Calculated properties

* CsSc3Ir11Sb2 (space group P4/mmm, #123): r²SCAN cell volume (17 atoms) 319.1 Å³
* Sb3SeS2 (space group P1, #1): rev-vdW-DF2 conventional cell volume (12 atoms) 327.1 Å³, volume per atom 27.26 Å³